[DFT (r2SCAN)] Ta4V3W6Al3 [Pmm2]: volume of the unit cell = 251.0 Å³, number of formula units Z = 1